Simulation summary

1. Fe7Si3O10(OH)8 (space group P1): r2SCAN+U+rVV10 exfoliation energy 55.9 meV/Å²
2. Ga2S3 (space group No. 166): r2SCAN+rVV10 exfoliation energy 18.2 meV/Å²
3. TiTe5 (space group No. 63): r2SCAN+D4 exfoliation energy 14.4 meV/Å², exfoliation energy without the dispersion term 4.31 meV/Å²
4. PdGeTe4 (space group No. 36): r2SCAN+rVV10 exfoliation energy 24.1 meV/Å², exfoliation energy 87 meV/atom, layer states at Fermi level 0.38 per eV per atom, layer work function 4.40 eV, layer thickness between outermost nuclei 6.04 Å
5. Sr2S (space group No. 129): r2SCAN+rVV10 exfoliation energy 56.3 meV/Å², exfoliation energy 171 meV/atom, layer work function 2.40 eV, layer thickness between outermost nuclei 8.97 Å, layer strain when freed -0.7 %
6. Sr6RhAu (space group No. 12): r2SCAN+rVV10 exfoliation energy 41.9 meV/Å², exfoliation energy 279 meV/atom, layer states at Fermi level 0.51 per eV per atom, layer work function 2.35 eV, layer thickness between outermost nuclei 3.95 Å